Calculated properties

According to DFT (PBE), BiMnO3 (space group R3, no. 146) (remark: not the ground state) has a conventional cell volume (hexagonal axes, Z = 6) of 379.6 Å³.
At the DFT (PBE) level, Li4NH (space group I41/a) shows a unit cell volume of 231.9 Å³ and a number of atoms in the cell of 24.
According to r²SCAN+D3(BJ), Cu2GeO6Sn (space group Pmm2, no. 25) (remark: not the ground state) has a unit cell volume of 118.8 Å³, a number of atoms in the cell of 10 and a volume per atom of 11.88 Å³.
According to DFT (PBEsol), CoGaIrZn (space group F-43m, no. 216) has a volume of the unit cell (16 atoms) of 201.5 Å³.
At the PET-OMAD-S (machine-learned potential) level, Al2GaInN4 (space group P-42m, no. 111) shows a volume of the conventional unit cell (8 atoms) of 94.83 Å³.
According to DFT (r2SCAN), O6Sn2Ti (space group Cmmm, no. 65) has a conventional cell volume of 415.8 Å³ and a number of atoms in the cell of 36.
According to vdW-DF2, SiZn2 (space group Fm-3m, no. 225) has a unit cell volume of 231.7 Å³ and a number of formula units Z of 4.
According to DFT (r2SCAN), CuScSnS4 (space group Imma) has a unit cell volume of 570.9 Å³ and a number of formula units Z of 4.
At the DFT (r2SCAN) level, B2Fe5 (space group C2/c, no. 15) (remark: doubtful) shows a unit cell volume (Z = 4) of 272.3 Å³.
At the DFT (r2SCAN) level, Br6Rb2Te (space group I4/m, no. 87) shows a unit cell volume of 644.9 Å³, a number of formula units Z of 2 and a volume per atom of 35.83 Å³.
At the DFT (LDA) level, Ba3Br2N2Sr (space group Pm, no. 6) shows a conventional cell volume of 210.9 Å³ and a number of formula units Z of 1.
According to DFT (r2SCAN), BeAs (space group I-4m2) has a unit cell volume (32 atoms) of 522.6 Å³ and a volume per atom of 16.33 Å³.
According to SCAN+rVV10, Hf2Ti2N4SO (space group Amm2) has a unit cell volume (20 atoms) of 333.8 Å³.
According to DFT (r2SCAN), AgBaPb (space group P-6m2, no. 187) has a volume of the unit cell of 96.36 Å³ and a number of formula units Z of 1.
At the r²SCAN+rVV10 level, SiTe (space group Cmc2_1, no. 36) shows a cell volume of 229.3 Å³, a number of atoms in the cell of 8 and a volume per atom of 28.66 Å³.
According to PBE+U, Eu3Pd20Si6 (space group Fm-3m, no. 225) has a volume of the conventional unit cell of 1920 Å³ and a number of formula units Z of 4.